Calculated properties

HSE06 run on SrB2C8 (space group Ima2) finished: computed bandgap energy = 0.70 eV
r2SCAN+U run on Fr4Mn3F10 (space group I4/mmm) finished: average Bader charge of Fr = 0.93 e, average Bader charge of Mn = 1.64 e, average Bader charge of F = -0.86 e
r2SCAN+U run on orthorhombic Cu6NbO8 (space group #22) finished: heat of formation = -1.16 eV/atom
HSE06 run on beta-gallium sesquioxide, Si(Ga)-Zr(Ga) finished: defect magnetic moment μ in the q = +2 state = 0 μB
r2SCAN+rVV10 run on tetragonal Ge3LaOs (space group #107) finished: bulk modulus B0 = 112 GPa
r2SCAN run on tetragonal Ac2GeMoO8 (space group #82) finished: computed min. direct gap = 2.89 eV, computed electronic band gap Eg with SOC included = 2.79 eV
PBEsol run on diarsenic triselenide (As2Se3), 2D sheet finished: lowest optical phonon frequency at Γ (imaginary shown as negative) = 48.68 cm-1
PBEsol run on V6CoPd (space group Pm-3) finished: Poisson's ratio νH in the Hill approximation = 0.302, longitudinal sound speed in the polycrystalline material = 6.832 km/s, vt (polycrystal) = 3.641 km/s, Debye temperature from elastic wave velocities = 518.3 K